Compound	Symmetry	Theory	Result
C₂H₄N₈O₆	P1̄, #2	r2SCAN+rVV10	mean Bader basin volume V_Bader of C 5.8 Å3; mean Bader basin volume V_Bader of H 2.6 Å3; mean Bader basin volume V_Bader of O 15.8 Å3; mean Bader basin volume V_Bader of N 10.8 Å3
Cu5Au6Sb	P2/m	r2SCAN	mean Bader basin volume V_Bader of Cu 11.4 Å3; mean Bader basin volume V_Bader of Au 18.8 Å3; mean Bader basin volume V_Bader of Sb 18.7 Å3